Task: estimate the r2SCAN result for ordered Mg<sub>7</sub>In<sub>0.5</sub>Ga<sub>0.5</sub> [P4/mmm].
Answer: occupation n_5s per In atom 1.7, barycentre of the filled part of the In 5s band referenced to the Fermi energy -5.73 eV, occupation n_5p per In atom 3.7, barycentre of the filled part of the In 5p band referenced to the Fermi energy -2.61 eV, occupation n_4s per Ga atom 1.8 and barycentre of the filled part of the Ga 4s band referenced to the Fermi energy -6.03 eV